First-principles data

- K2LiCrH6 (P-3m1): MACE-MPA-0 (machine-learned potential) volume of the conventional unit cell 140.1 Å³, number of atoms in the cell 10
- Cu2GeTe2S (No. 44): DFT-r2SCAN unit cell volume (Z = 2) 285.1 Å³
- RbSrScCl6 (P-31c): r2SCAN+rVV10 unit-cell volume (Z = 2) 577.6 Å³
- Pb2CuBS4 (No. 82): DFT-r2SCAN unit cell volume 324.0 Å³, number of atoms in the cell 16, volume per atom 20.25 Å³
- triniobium octabromide (Nb3Br8) (No. 166): LAK unit cell volume (hexagonal axes) 1814 Å³, number of atoms in the cell 66
- Cu3Al (No. 194): DFT-PBEsol unit cell volume 95.23 Å³, number of formula units Z 2
- ZrSn2S5Se (No. 156): PET-OMat-S+D3(BJ) (machine-learned potential) volume of the conventional unit cell 205.9 Å³, number of formula units Z 1, volume per atom 22.88 Å³
- Nb4NiP (P4/mcc): DFT-r2SCAN volume of the conventional unit cell (12 atoms) 187.2 Å³